DFT results

We ran SevenNet-0 (machine-learned potential) on AlLiO$_2$ (space group P4$_1$2$_1$2) and found that its unit cell volume is 173.3 Å³, its number of formula units Z is 4 and its volume per atom is 10.83 Å³.

When fluorite-type BaF$_2$ is calculated with DFT (LDA), the unit cell volume is 220.6 Å³, the number of formula units Z is 4 and the volume per atom is 18.38 Å³.

When LaIn3O6 (space group P21/c) is calculated with DFT-r2SCAN, the unit cell volume is 1102 Å³ and the number of formula units Z is 8.

We ran DFT-r2SCAN on Y3Au7Ge4 (space group C2/m) and found that its unit cell volume (28 atoms) is 546.6 Å³.

When Al5P3As2 (space group R3m) is calculated with DFT-PBEsol, the unit cell volume (hexagonal axes) is 642.4 Å³ and the number of formula units Z is 3.

We ran DFT-r2SCAN on Al$_3$CoNi$_3$ (space group Imm2) and found that its unit cell volume is 167.8 Å³ and its number of formula units Z is 2.

When LiGdMg6Ga8Al8O32 (space group P1) is calculated with DFT-r2SCAN, the unit cell volume is 549.9 Å³ and the number of formula units Z is 1.

We ran DFT-r2SCAN on Cd$_4$SSe$_3$ (space group Amm2) and found that its unit cell volume is 470.9 Å³, its number of formula units Z is 2 and its volume per atom is 29.43 Å³.

We ran DFT-HSE06 on CdI$_6$K$_2$Sn (space group R3) and found that its unit cell volume (hexagonal axes, 30 atoms) is 1298 Å³.

We ran DFT-r2SCAN on Ca$_2$Ga$_4$NiZn$_3$ (space group P$\bar{4}$m2) and found that its unit cell volume is 182.2 Å³ and its number of atoms in the cell is 10.

We ran DFT-r2SCAN on NiRuTaZn (space group Pmmm) and found that its unit cell volume (4 atoms) is 54.88 Å³.

We ran DFT-HSE06 on PtZn$_8$ (space group I4/mmm) and found that its unit cell volume is 261.8 Å³ and its number of atoms in the cell is 18.

When Mg2TiO4 (space group C2/m) is calculated with OFR2, the unit cell volume is 161.1 Å³, the number of atoms in the cell is 14 and the volume per atom is 11.51 Å³.

When CuSbF7 (space group Imma) is calculated with DFT-r2SCAN, the unit cell volume (Z = 4) is 564.5 Å³.

When NiP$_2$W (space group P6$_3$/mmc) is calculated with DFT-PBE, the unit cell volume is 109.2 Å³ and the number of formula units Z is 2.

When Eu$_4$Hf$_3$O$_{12}$Ti (space group P4/mmm) is calculated with PBE+U, the unit cell volume is 274.4 Å³ and the number of formula units Z is 1.